Simulation summary

Tl₂TeCl₄I₂ in I4/m
functional: PET-OMat-S (machine-learned potential)
bulk modulus: 8 GPa

Ca2Au6Zn3 in R-3c
functional: r2SCAN
nearest neighbours (Au–Zn): 2.59 Å
nearest neighbours (Ca–Au): 3.17 Å

CsAmTe₄ in P4/nbm
functional: r²SCAN+rVV10
net moment: 0.00 μB per atom

alpha-quartz SiO2 in P3221, interstitial Pt, in the growth that favours it most
functional: r²SCAN with HSE06 band edges
remark: further charges may be stable
formation energy with Fermi level at valence band top (charge +3): 0.06 eV
formation energy with Fermi level at valence band top (charge +2): 0.00 eV
formation energy with Fermi level at valence band top (charge 0): 5.19 eV
formation energy with Fermi level at valence band top (charge -1): 11.33 eV
formation energy with Fermi level at valence band top (charge -2): 17.42 eV

Ta₂VMn₃ in P4/mmm
functional: r2SCAN
states at the Fermi level per eV per atom of its element (Ta 5d): 0.12
states at the Fermi level per eV per atom of its element (V 3d): 0.20
states at the Fermi level per eV per atom of its element (Mn 3d): 0.21

Pb₉(ClO₄)₂F₁₆ in R3̄
functional: HSE06
electronic permittivity: 2.91
refractive index: 1.71
birefringence: 0.002
reflectance below the gap: 0.068
electronic polarisability: 52.9 Å³ per formula unit

NdMoO₄Br in P1̄, Nd monovacancy (V_{Nd}), crystallographic site 2i, (x, y, z) = (0.14, 0.13, 0.73)
functional: r²SCAN with HSE06 band edges
remark: 4f levels left out
transition level above valence band (+1/-1): 0.44 eV
transition level below conduction band (+1/-1): 2.62 eV
transition level above valence band (-1/-2): 1.41 eV
transition level below conduction band (-1/-2): 1.66 eV
transition level above valence band (-2/-3): 1.63 eV
transition level below conduction band (-2/-3): 1.44 eV

La₃FeC₃ in Cmcm
functional: PBEsol+DMFT
largest lasting moment of a d shell in the paramagnet: 0.469 μB
largest instantaneous moment of a d shell: 1.755 μB
mass enhancement of the quasiparticles: 1.342

Sr₄Cu₂O₇ in P2₁/c
functional: r²SCAN+U+rVV10
calculated band gap: 1.14 eV

SrPd₃AgAu in P6̄m2
functional: r2SCAN
quadrupole coupling size (Pd): 102 MHz
highest NQR line (Pd): 28.5 MHz
field gradient Vzz (Ag): -12.6 ×10²¹ V/m²
field gradient's asymmetry (Ag): 0.00

W2MoVO8 in Cmmm, (010) surface, 6.8 Å film
functional: r2SCAN
remark: doubtful
surface energy: 1.09 J/m²

WMo₂Se₂S₄ in P3m1, negative charge carriers (e⁻)
functional: r²SCAN + SOC
remark: The undoped crystal's own electrons and holes change the coefficient by 10 μV/K or more up to 10¹⁹ per cm³ at 900 K, and the second set's often at heavier doping and lower temperature too. Those values hang on the gap, and on giving electrons and holes the same relaxation time. r2SCAN usually makes a gap too narrow. HSE06 gives these bands a gap of 1.08 eV
Seebeck coefficient at 600 K (doping 1e+18 per cm³): -563 μV/K
Seebeck coefficient at 600 K (doping 1e+19 per cm³): -367 μV/K
Seebeck coefficient at 600 K (doping 1e+20 per cm³): -174 μV/K
Seebeck coefficient at 600 K (doping 1e+21 per cm³): -79 μV/K

La₆MoO₁₂ in R3̄
functional: BSE on r²SCAN
linear dichroism of the O K edge: 0.34 Mb
depth of the O K edge's first peak under the conduction band by the Bethe-Salpeter equation: -2.0 eV

amorphous La2O3, Si on La's site
functional: HSE06
remark: this method failed its lab check; a learned potential made the glass; the carrier often lies away from the defect
standard deviation over sites of the transition level above valence band (+1/0): 0.14 eV
standard deviation over sites of the transition level above valence band (0/-1): 0.17 eV

BeAs₂ in P2₁/c
functional: r²SCAN + SOC
remark: The undoped crystal's own electrons and holes change the coefficient by 10 μV/K or more up to 10¹⁸ per cm³ at 900 K, and the second set's often at heavier doping and lower temperature too. Those values hang on the gap, and on giving electrons and holes the same relaxation time. r2SCAN usually makes a gap too narrow. HSE06 gives these bands a gap of 1.40 eV
undoped Seebeck coefficient with scattering by density of states (600 K): 398 μV/K
undoped Seebeck coefficient with scattering by density of states (900 K): 233 μV/K

C₂₈H₃₂CdN₂O₄P₂S₄ in P1̄
functional: HSE06
calculated band gap: 2.84 eV

CdGeAsP in Cc, hole carriers
functional: r²SCAN + SOC
remark: The undoped crystal's own electrons and holes change the coefficient by 10 μV/K or more up to 10¹⁸ per cm³ at 900 K, and the second set's often at heavier doping and lower temperature too. Those values hang on the gap, and on giving electrons and holes the same relaxation time. r2SCAN usually makes a gap too narrow. HSE06 gives these bands a gap of 1.06 eV
Seebeck coefficient at 600 K (doping 1e+18 per cm³): 516 μV/K
Seebeck coefficient at 600 K (doping 1e+19 per cm³): 329 μV/K
Seebeck coefficient at 600 K (doping 1e+20 per cm³): 183 μV/K
Seebeck coefficient at 600 K (doping 1e+21 per cm³): 86 μV/K

Y₁₀Sn₃As₃ in P6̄2m, neutral As on the Sn site (As_{Sn}), 32 atoms per supercell, pure elements as reference
functional: PBEsol
defect formation energy: -0.96 eV

tetragonal BaTiO3 in P4mm
functional: r2SCAN
energy above hull: 0.0 meV/atom
cohesive energy: 6.46 eV/atom
density: 5.97 g/cm³
experiment: density 5800 kg/m³ (literature input to plate model)

hexagonal InGaO3 in P63/mmc, Mg on In's site
functional: HSE06
emission width at 300 K (electron capture at charge 0): 0.65 eV

copper metasilicate (CuSiO₃) in Pmma, Si 2p core level, reference: silicon, in space group 227
functional: r2SCAN
binding energy from the valence band top: 101.01 eV
binding energy shift: 2.22 eV
initial state part of the shift: 0.16 eV
screening part of the shift: 2.06 eV

PZT 50/50 (Pb₂ZrTiO₆) in R3m, substitutional Sb impurity at the Ti site (Sb_{Ti})
functional: HSE06
transition level above valence band (+1/0): 3.21 eV
transition level below conduction band (+1/0): 0.69 eV

platinum (111) in contact with TiSi-terminated Mn5Si3-structured pentatitanium trisilicide (0001)
functional: r²SCAN+rVV10
remark: this method failed its lab check
work of separation: 4.95 J/m²
work of adhesion (at most twice the metal's surface energy): 4.20 J/m²
contact angle: 0 degrees

wurtz-kesterite Ag₂CdSnS₄
functional: r²SCAN + SOC
remark: The undoped crystal's own electrons and holes change the coefficient by 10 μV/K or more up to 10¹⁸ per cm³ at 900 K, and the second set's often at heavier doping and lower temperature too. Those values hang on the gap, and on giving electrons and holes the same relaxation time. r2SCAN usually makes a gap too narrow. HSE06 gives these bands a gap of 1.59 eV
undoped conductivity over relaxation time (best conducting, 600 K): 0.00077 ×10¹⁸ per Ω m s
undoped conductivity over relaxation time (best conducting, 900 K): 0.029 ×10¹⁸ per Ω m s
undoped conductivity over relaxation time (second, 600 K): 0.00071 ×10¹⁸ per Ω m s
undoped conductivity over relaxation time (second, 900 K): 0.026 ×10¹⁸ per Ω m s
undoped conductivity over relaxation time (third, 600 K): 0.00070 ×10¹⁸ per Ω m s
undoped conductivity over relaxation time (third, 900 K): 0.026 ×10¹⁸ per Ω m s

PdNpBr₆ in C2/m
functional: r²SCAN+rVV10 shifted to the HSE06 gap
calculated onset above band gap: 0.22 eV
onset of direct absorption at 10 per μm: 2.63 eV
direct absorption at 589 nm: 0.00 per μm
efficiency of an ideal solar cell 0.5 μm thick by direct absorption: 14.0 %

CsKCl₆ in P2/m
functional: r²SCAN+rVV10 shifted to the HSE06 gap
calculated onset above band gap: 0.10 eV
onset of direct absorption at 10 per μm: 3.87 eV
direct absorption at 589 nm: 0.00 per μm
efficiency of an ideal solar cell 0.5 μm thick by direct absorption: 0.4 %

Hf₇ZrO₁₆ in I4̄m2, negative charge carriers (e⁻)
functional: r²SCAN + SOC
highest power factor over relaxation time (300 K): 9.8 ×10¹⁰ W/(m K² s)
highest power factor over relaxation time (600 K): 19 ×10¹⁰ W/(m K² s)
highest power factor over relaxation time (900 K): 22 ×10¹⁰ W/(m K² s)

Ge2H4O2SSe in Pc, at 4 GPa
functional: HSE06+D3
volume: 12.6 Å³ per atom

Nb2RuSi2 in C2/m
functional: r2SCAN
reflectance (450 nm): 54 %
reflectance (550 nm): 56 %
reflectance (633 nm): 56 %
reflectance (650 nm): 56 %

BaZnS₂ in R3̄m
functional: PET-OMat-S (machine-learned potential)
volume: 38.0 Å³ per atom

CuMn3(PO4)4 in Pm, (010) surface, ending in 2 O over Mn2P2O4
functional: r2SCAN
work function: 7.36 eV

AgFe2SbTe4 in I-42m
functional: SevenNet-l3i5 (machine-learned potential)
remark: not the ground state; doubtful: it relaxed to a cell whose proportions differ from the given one's by over 8%
energy of formation: 0.09 eV per atom